Simulation summary

compound & space group & theory & result \\
\hline
Na2Mg2Hf6Tc5 & #139 & r2SCAN+rVV10 & volume of the conventional unit cell (30 atoms) 609.9 Å³ \\
Y8Pd2Au & #12 & r2SCAN & unit cell volume (Z = 2) 596.4 Å³ \\